PET-OMAD-S+D3(BJ) (machine-learned potential) predicts that orthorhombic InAlS2Se (#36) has a unit cell volume (Z = 4) of 439.9 Å³ and a volume per atom of 21.99 Å³.

DFT-r2SCAN predicts that tetragonal Th4PdZn (#97) has a unit cell volume (Z = 2) of 319.3 Å³.

mBEEF predicts that cubic MgO (#225) has a unit cell volume of 73.84 Å³ and a number of formula units Z of 4.

DFT (LDA) predicts that trigonal ordered W0.75Mo0.25S0.75Se1.25 (#156) has a unit cell volume (12 atoms) of 223.9 Å³.

DFT-r2SCAN predicts that WNi2 (Immm) has a unit cell volume of 72.87 Å³ and a number of formula units Z of 2.

r²SCAN+rVV10 predicts that tetragonal Cd2TeSe (#115) has a unit cell volume of 125.6 Å³ and a number of formula units Z of 1.

DFT-r2SCAN predicts that rhombohedral BaTiO3 (#160) has a unit cell volume (hexagonal axes) of 403.2 Å³, a number of formula units Z of 3 and a volume per atom of 26.88 Å³.

rigid-ion Morse (force field) gives tetragonal ordered Sr0.5Ca0.5TiO3 (#99) (remark: doubtful) a unit cell volume of 117.3 Å³ and a number of atoms in the cell of 10.

SOGGA predicts that TiWP2 (P-3m1) has a unit cell volume of 56.81 Å³ and a number of formula units Z of 1.

DFT-r2SCAN gives BaNiSn2 (Cmcm) a unit cell volume of 419.7 Å³, a number of formula units Z of 4 and a volume per atom of 26.23 Å³.

DFT-PBE gives rhombohedral ScTiH4 (#166) a unit cell volume (hexagonal axes) of 144.1 Å³ and a number of atoms in the cell of 18.

DFT-r2SCAN predicts that monoclinic Sr6Te5Se (#12) has a unit cell volume (Z = 2) of 876.7 Å³ and a volume per atom of 36.53 Å³.

r²SCAN+U gives triclinic Cu2MnTiO6 (#1) a unit cell volume (10 atoms) of 100.9 Å³.

DFT-r2SCAN gives monoclinic ScGa2Al3N6 (#8) a unit cell volume (24 atoms) of 272.6 Å³.

DFT-HSE06 gives rhombohedral W2GaC (#160) a unit cell volume (hexagonal axes) of 156.9 Å³, a number of atoms in the cell of 12 and a volume per atom of 13.08 Å³.

DFT-r2SCAN gives cubic CsTlRuF6 (#216) a unit cell volume of 678.8 Å³ and a number of formula units Z of 4.